Calculated properties

BaAg₂SnSe₂S₂ (C2), conduction-band electrons / r2SCAN+SOC (remark: The undoped crystal's own electrons and holes change the coefficient by 10 μV/K or more up to 10¹⁸ per cm³ at 900 K, and the second set's often at heavier doping and lower temperature too. Those values hang on the gap, and on giving electrons and holes the same relaxation time. r2SCAN usually makes a gap too narrow. HSE06 gives these bands a gap of 1.14 eV) / absolute Seebeck coefficient S(T = 300 K) at doping level N = 1e+18 cm⁻³ -340 μV K⁻¹ / absolute Seebeck coefficient S(T = 300 K) at doping level N = 1e+19 cm⁻³ -158 μV K⁻¹ / absolute Seebeck coefficient S(T = 300 K) at doping level N = 1e+20 cm⁻³ -44 μV K⁻¹
WMoSe₄ (P3̄m1), positive charge carriers (holes) / r2SCAN+SOC (remark: The undoped crystal's own electrons and holes change the coefficient by 10 μV/K or more up to 10¹⁸ per cm³ at 900 K, and the second set's often at heavier doping and lower temperature too. Those values hang on the gap, and on giving electrons and holes the same relaxation time. r2SCAN usually makes a gap too narrow. HSE06 gives these bands a gap of 1.31 eV) / absolute Seebeck coefficient S(T = 300 K) at doping level N = 1e+18 cm⁻³ 496 μV K⁻¹ / absolute Seebeck coefficient S(T = 300 K) at doping level N = 1e+19 cm⁻³ 301 μV K⁻¹ / absolute Seebeck coefficient S(T = 300 K) at doping level N = 1e+20 cm⁻³ 135 μV K⁻¹ / absolute Seebeck coefficient S(T = 300 K) at doping level N = 1e+21 cm⁻³ 35 μV K⁻¹
Bi4V2O11 (P-1), holes / r2SCAN+SOC / absolute Seebeck coefficient S(T = 300 K) at doping level N = 1e+18 cm⁻³ 661 μV K⁻¹ / absolute Seebeck coefficient S(T = 300 K) at doping level N = 1e+19 cm⁻³ 463 μV K⁻¹ / absolute Seebeck coefficient S(T = 300 K) at doping level N = 1e+20 cm⁻³ 269 μV K⁻¹ / absolute Seebeck coefficient S(T = 300 K) at doping level N = 1e+21 cm⁻³ 102 μV K⁻¹
La₂Ni₅C₃ (P4/mbm), conduction-band electrons / r2SCAN+SOC (remark: The undoped crystal's own electrons and holes change the coefficient by 10 μV/K or more up to 10²¹ per cm³ at 300 K, up to 10²¹ at 600 K and up to 10²¹ at 900 K, and the second set's often at heavier doping and lower temperature too. Those values, of which some even have their sign reversed, hang on the overlap, and on giving electrons and holes the same relaxation time. r2SCAN can close a real gap) / absolute Seebeck coefficient S(T = 300 K) at doping level N = 1e+18 cm⁻³ 45 μV K⁻¹ / absolute Seebeck coefficient S(T = 300 K) at doping level N = 1e+19 cm⁻³ 44 μV K⁻¹ / absolute Seebeck coefficient S(T = 300 K) at doping level N = 1e+20 cm⁻³ 37 μV K⁻¹ / absolute Seebeck coefficient S(T = 300 K) at doping level N = 1e+21 cm⁻³ -45 μV K⁻¹
PdGeSeS₂ (C2/m), positive charge carriers (holes) / r2SCAN+SOC (remark: The undoped crystal's own electrons and holes change the coefficient by 10 μV/K or more up to 10¹⁸ per cm³ at 900 K, and the second set's often at heavier doping and lower temperature too. Those values hang on the gap, and on giving electrons and holes the same relaxation time. r2SCAN usually makes a gap too narrow) / absolute Seebeck coefficient S(T = 300 K) at doping level N = 1e+18 cm⁻³ 521 μV K⁻¹ / absolute Seebeck coefficient S(T = 300 K) at doping level N = 1e+19 cm⁻³ 324 μV K⁻¹ / absolute Seebeck coefficient S(T = 300 K) at doping level N = 1e+20 cm⁻³ 141 μV K⁻¹ / absolute Seebeck coefficient S(T = 300 K) at doping level N = 1e+21 cm⁻³ 57 μV K⁻¹
NdZnSbO (P4/nmm), holes / r2SCAN+SOC (remark: The undoped crystal's own electrons and holes change the coefficient by 10 μV/K or more up to 10¹⁸ per cm³ at 300 K, up to 10¹⁹ at 600 K and up to 10²⁰ at 900 K, and the second set's often at heavier doping and lower temperature too. Those values, of which some even have their sign reversed, hang on the gap, and on giving electrons and holes the same relaxation time. r2SCAN usually makes a gap too narrow. In the DFT code and without spin-orbit coupling, HSE06 gives these bands a gap of 0.83 eV) / absolute Seebeck coefficient S(T = 300 K) at doping level N = 1e+18 cm⁻³ 397 μV K⁻¹ / absolute Seebeck coefficient S(T = 300 K) at doping level N = 1e+19 cm⁻³ 224 μV K⁻¹ / absolute Seebeck coefficient S(T = 300 K) at doping level N = 1e+20 cm⁻³ 107 μV K⁻¹ / absolute Seebeck coefficient S(T = 300 K) at doping level N = 1e+21 cm⁻³ 43 μV K⁻¹
BaSi(PO4)2 (C2/m), holes / HSE06+SOC / absolute Seebeck coefficient S(T = 300 K) at doping level N = 1e+18 cm⁻³ 687 μV K⁻¹ / absolute Seebeck coefficient S(T = 300 K) at doping level N = 1e+19 cm⁻³ 489 μV K⁻¹ / absolute Seebeck coefficient S(T = 300 K) at doping level N = 1e+20 cm⁻³ 294 μV K⁻¹ / absolute Seebeck coefficient S(T = 300 K) at doping level N = 1e+21 cm⁻³ 110 μV K⁻¹
Ga₄SnO₇ (Pmn2₁), conduction-band electrons / HSE06+SOC / absolute Seebeck coefficient S(T = 300 K) at doping level N = 1e+18 cm⁻³ -460 μV K⁻¹ / absolute Seebeck coefficient S(T = 300 K) at doping level N = 1e+19 cm⁻³ -265 μV K⁻¹ / absolute Seebeck coefficient S(T = 300 K) at doping level N = 1e+20 cm⁻³ -97 μV K⁻¹ / absolute Seebeck coefficient S(T = 300 K) at doping level N = 1e+21 cm⁻³ -23 μV K⁻¹
low kalsilite (KAlSiO₄), conduction-band electrons / r2SCAN+SOC / absolute Seebeck coefficient S(T = 300 K) at doping level N = 1e+18 cm⁻³ -404 μV K⁻¹ / absolute Seebeck coefficient S(T = 300 K) at doping level N = 1e+19 cm⁻³ -213 μV K⁻¹ / absolute Seebeck coefficient S(T = 300 K) at doping level N = 1e+20 cm⁻³ -68 μV K⁻¹
Rb2CO3 (P21/c), electrons / HSE06+SOC / absolute Seebeck coefficient S(T = 300 K) at doping level N = 1e+18 cm⁻³ -418 μV K⁻¹ / absolute Seebeck coefficient S(T = 300 K) at doping level N = 1e+19 cm⁻³ -226 μV K⁻¹ / absolute Seebeck coefficient S(T = 300 K) at doping level N = 1e+20 cm⁻³ -75 μV K⁻¹
strontium scandate (Cmcm), positive charge carriers (holes) / HSE06+SOC / absolute Seebeck coefficient S(T = 300 K) at doping level N = 1e+18 cm⁻³ 717 μV K⁻¹ / absolute Seebeck coefficient S(T = 300 K) at doping level N = 1e+19 cm⁻³ 519 μV K⁻¹ / absolute Seebeck coefficient S(T = 300 K) at doping level N = 1e+20 cm⁻³ 326 μV K⁻¹ / absolute Seebeck coefficient S(T = 300 K) at doping level N = 1e+21 cm⁻³ 157 μV K⁻¹
Ca₄MgS₅ (Immm), conduction-band electrons / HSE06+SOC / absolute Seebeck coefficient S(T = 300 K) at doping level N = 1e+18 cm⁻³ -500 μV K⁻¹ / absolute Seebeck coefficient S(T = 300 K) at doping level N = 1e+19 cm⁻³ -304 μV K⁻¹ / absolute Seebeck coefficient S(T = 300 K) at doping level N = 1e+20 cm⁻³ -126 μV K⁻¹ / absolute Seebeck coefficient S(T = 300 K) at doping level N = 1e+21 cm⁻³ -32 μV K⁻¹
BaSnO₂ (P2₁/c), conduction-band electrons / HSE06+SOC / absolute Seebeck coefficient S(T = 300 K) at doping level N = 1e+18 cm⁻³ -453 μV K⁻¹ / absolute Seebeck coefficient S(T = 300 K) at doping level N = 1e+19 cm⁻³ -260 μV K⁻¹ / absolute Seebeck coefficient S(T = 300 K) at doping level N = 1e+20 cm⁻³ -100 μV K⁻¹ / absolute Seebeck coefficient S(T = 300 K) at doping level N = 1e+21 cm⁻³ -30 μV K⁻¹
Hg₂Cd₂ZnTe₅ (I4̄m2), positive charge carriers (holes) / r2SCAN+SOC (remark: The undoped crystal's own electrons and holes change the coefficient by 10 μV/K or more up to 10¹⁹ per cm³ at 600 K and up to 10¹⁹ at 900 K, and the second set's often at heavier doping and lower temperature too. Those values, of which some even have their sign reversed, hang on the gap, and on giving electrons and holes the same relaxation time. r2SCAN usually makes a gap too narrow. HSE06 gives these bands a gap of 0.60 eV) / absolute Seebeck coefficient S(T = 300 K) at doping level N = 1e+18 cm⁻³ 408 μV K⁻¹ / absolute Seebeck coefficient S(T = 300 K) at doping level N = 1e+19 cm⁻³ 233 μV K⁻¹ / absolute Seebeck coefficient S(T = 300 K) at doping level N = 1e+20 cm⁻³ 93 μV K⁻¹ / absolute Seebeck coefficient S(T = 300 K) at doping level N = 1e+21 cm⁻³ 29 μV K⁻¹
BaAg2TiS4 (I222), holes / r2SCAN+SOC (remark: The undoped crystal's own electrons and holes change the coefficient by 10 μV/K or more up to 10¹⁸ per cm³ at 600 K and up to 10¹⁹ at 900 K, and the second set's often at heavier doping and lower temperature too. Those values hang on the gap, and on giving electrons and holes the same relaxation time. r2SCAN usually makes a gap too narrow. HSE06 gives these bands a gap of 1.25 eV) / absolute Seebeck coefficient S(T = 300 K) at doping level N = 1e+18 cm⁻³ 373 μV K⁻¹ / absolute Seebeck coefficient S(T = 300 K) at doping level N = 1e+19 cm⁻³ 186 μV K⁻¹ / absolute Seebeck coefficient S(T = 300 K) at doping level N = 1e+20 cm⁻³ 57 μV K⁻¹
delta-germanium disulphide, positive charge carriers (holes) / r2SCAN+SOC / absolute Seebeck coefficient S(T = 300 K) at doping level N = 1e+18 cm⁻³ 682 μV K⁻¹ / absolute Seebeck coefficient S(T = 300 K) at doping level N = 1e+19 cm⁻³ 484 μV K⁻¹ / absolute Seebeck coefficient S(T = 300 K) at doping level N = 1e+20 cm⁻³ 286 μV K⁻¹ / absolute Seebeck coefficient S(T = 300 K) at doping level N = 1e+21 cm⁻³ 87 μV K⁻¹